DFT results

Crystal; Space group; Theory; Root mean square Fermi speed [×10⁶ m/s]; Coupling weighted logarithmic mean phonon energy [meV]; Coupling weighted root mean square phonon energy [meV]; Lambda times mean square phonon energy [meV²]; Phonon energy below which half of lambda lies [meV]; Highest phonon energy [meV]
LaZn₃Ge; Cmcm, No. 63; r2SCAN; 0.73; 12; 15; 85; 13; 29
LaScNi₂Si₂; P3̄m1, No. 164; r2SCAN; 0.49; 16; 20; 150; 14; 45
Mg₅In₂; Ibam, No. 72; r2SCAN; 0.85; 12; 17; 110; 12; 34
PtTe; R3̄m, No. 166; r2SCAN; 0.83; 9.3; 12; 64; 9.0; 22